First-principles data

| crystal | space group | system | method | remark | result | measured |
|---|---|---|---|---|---|---|
| Hf₂O | Pnnm | - | r²SCAN | - | second-order elastic constant C44 113 GPa; second-order elastic constant C55 121 GPa; second-order elastic constant C66 120 GPa | - |
| dhcp La | - | - | r²SCAN | - | bulk modulus 23 GPa | bulk modulus = 24.3 GPa (300 K) |
| (101) Mg₂Pt surface | I4/mcm | Mg termination above Pt | r²SCAN | - | mean in-plane tensile surface stress 0.7 N/m | - |
| NbVC | P3m1 | - | r²SCAN | - | ρ × λ (worst axis) 25.6 ×10⁻¹⁶ Ω m² | - |
| NiTaN2 | C2/m | - | r²SCAN | the magnetic order is undecided | magnetic moment per atom 0.0 μB per atom | - |
| Zr₂As | I4/mmm | -1% uniaxial strain along [001] | HSE | - | calculated energy gap 0.0 eV | - |
| Lu₂PtSi | Amm2 | - | r²SCAN | - | small-sphere absorption in water over the 400–700 nm range 19 μm²/μm³; small-sphere absorption in water over the 700–1350 nm range 5.4 μm²/μm³ | - |
| (101) GdCo₂B₂ surface | I4/mmm | 9.9 Å film | PET-OMat-S (machine-learned potential) | - | specific surface energy 2.3 J/m^2 | - |
| ZrNiCu | Cmcm | - | r²SCAN | - | interband contribution to ε_2 at 0.5 eV 50; interband contribution to ε_2 at 0.75 eV 43; interband contribution to ε_2 at 1 eV 36; interband contribution to ε_2 at 1.25 eV 34; interband contribution to ε_2 at 1.5 eV 26; interband contribution to ε_2 at 2 eV 19 | - |
| Ga (111)/BeSe (110) interface | - | - | r2SCAN+rVV10 | this method failed a lab check: work of separation | work of separation (WoS) 0.540 J/m^2 | - |
| Ti4AuInN2 | P-6m2 | - | r²SCAN | - | energy below which phonons contribute half of the electrical resistivity at 77 K 10 meV | - |
| Pnma LaCrO3(110) on P42/mnm TiO2(101) | - | - | r2SCAN+rVV10 | - | work of separation (WoS) 2.17 J/m^2; minimum atom–atom distance between film and substrate 1.88 Å; interface dipole Δ -1.54 eV | - |